Simulation summary

We ran SevenNet-l3i5 (machine-learned potential) on Nb<sub>2</sub>W<sub>3</sub>Pt in Cmmm and found that its unit cell volume is 199.3 Å³ and its number of atoms in the cell is 12.
When InGaP2 in P3m1 is calculated with GFN1-xTB (tight binding), the unit cell volume is 193.2 Å³, the number of formula units Z is 2 and the volume per atom is 24.14 Å³.
We ran r2SCAN on LiNbTeO<sub>6</sub> in R3 and found that its cell volume (hexagonal axes, 27 atoms) is 306.4 Å³.
We ran PET-OMat-S (machine-learned potential) on SiC in Cm and found that its unit-cell volume (12 atoms) is 128.5 Å³ and its volume per atom is 10.71 Å³.
We ran rigid-ion Morse (force field) on SnO2 in P63/mmc and found that its unit cell volume (12 atoms) is 347.7 Å³ and its volume per atom is 28.98 Å³.
When NaZnP in P-6m2 is calculated with r2SCAN, the volume of the conventional unit cell is 61.47 Å³, the number of formula units Z is 1 and the volume per atom is 20.49 Å³.
We ran PET-MAD-S 1.6 (machine-learned potential) on CaMgZn<sub>2</sub>In in I-4m2 and found that its unit-cell volume is 219.3 Å³, its number of atoms in the cell is 10 and its volume per atom is 21.93 Å³.
When Na3NbS2Se2 in Fmm2 is calculated with PET-OMAD-S (machine-learned potential), the volume of the conventional unit cell is 761.8 Å³, the number of formula units Z is 4 and the volume per atom is 23.81 Å³.
When HfZrTa3NbC6 in Cm is calculated with PBEsol, the cell volume V is 274.2 Å³ and the number of formula units Z is 2.
When Ti<sub>6</sub>AgSn<sub>2</sub> in P-62m is calculated with r2SCAN, the unit cell volume (Z = 1) is 165.3 Å³.
When tetradymite-type Sb2SeTe2 in R-3m is calculated with LDA, the volume of the conventional unit cell (hexagonal axes, Z = 3) is 442.2 Å³.
We ran PBEsol on RbBr in R3m and found that its unit cell volume (hexagonal axes, Z = 6) is 480.7 Å³ and its volume per atom is 40.06 Å³.
When SnSi in Pmma is calculated with PET-OMat-S (machine-learned potential), the unit cell volume is 110.8 Å³, the number of formula units Z is 2 and the volume per atom is 27.70 Å³.
We ran HSE06 on InGa<sub>3</sub>PBi<sub>3</sub> in Pmm2 and found that its unit cell volume is 241.4 Å³ and its number of formula units Z is 1.
When TaVN in P4/nmm is calculated with OFR2, the unit-cell volume (Z = 2) is 68.84 Å³.
When Nb<sub>2</sub>Ni<sub>2</sub>GeSi in Pmc2<sub>1</sub> is calculated with r2SCAN, the unit cell volume is 165.2 Å³, the number of atoms in the cell is 12 and the volume per atom is 13.77 Å³.
When PbAg<sub>2</sub>S<sub>2</sub> in I4<sub>1</sub>/amd is calculated with r2SCAN, the volume of the unit cell is 471.0 Å³, the number of atoms in the cell is 20 and the volume per atom is 23.55 Å³.
We ran PBEsol on MnAl12 in Im-3 and found that its unit cell volume (Z = 2) is 408.2 Å³ and its volume per atom is 15.70 Å³.
When AgAuSn<sub>8</sub> in C222 is calculated with HSE06, the unit cell volume is 510.1 Å³ and the number of formula units Z is 2.
When SnGeBi<sub>4</sub>Se<sub>8</sub> in Cm is calculated with PBE+D3(BJ), the unit cell volume (28 atoms) is 765.7 Å³.
When Cd<sub>2</sub>Zn<sub>4</sub>S<sub>3</sub>Se<sub>3</sub> in P3m1 is calculated with PET-OMAD-S (machine-learned potential), the volume of the conventional unit cell is 270.3 Å³, the number of atoms in the cell is 12 and the volume per atom is 22.52 Å³.
When AgSbAsI in Pmc2<sub>1</sub> is calculated with PBE, the unit-cell volume (Z = 2) is 245.9 Å³.
When Cd<sub>3</sub>Hg<sub>2</sub>Se<sub>5</sub> in R3m is calculated with HSE06, the unit cell volume (hexagonal axes) is 875.6 Å³ and the number of formula units Z is 3.
When Cu2WReO6 in R-3 is calculated with r2SCAN+U, the cell volume V (hexagonal axes, Z = 3) is 320.4 Å³ and the volume per atom is 10.68 Å³.